First-principles data

Y11Ta5O28 (Pm) by r²SCAN -> upper bound to the double-well depth of the polar distortion 25.2 meV per atom, total-energy difference E(nonpolar reference) − E(polar) 25.2 meV per atom